Q: What does r2SCAN+rVV10 give for (NH₄)₂C₄O₄ (#12)?
A: The ΔH_f is -0.58 eV/atom.

Q: What does r2SCAN+rVV10 with HSE06 band edges give for F_Te in chalcopyrite CuGaTe₂ (#122) (optimal growth conditions for forming the defect) (remark: further charges may be stable)?
A: The formation energy in the +1 charge state with the Fermi level at the valence band maximum is 1.73 eV, the formation energy in the -1 charge state with the Fermi level at the valence band maximum is 2.86 eV, the formation energy in the -2 charge state with the Fermi level at the valence band maximum is 4.19 eV and the formation energy in the -3 charge state with the Fermi level at the valence band maximum is 5.43 eV.